Compound, Symmetry, Functional, Result
yttrium nickel antimonide (Y2NiSb4), No. 115, r²SCAN+rVV10, unit cell volume 172.3 Å³; number of formula units Z 1; volume per atom 24.62 Å³
tantalum niobium oxide (TaNbO5), No. 10, CHGNet 0.3.0 (machine-learned potential), volume of the conventional unit cell (Z = 2) 256.8 Å³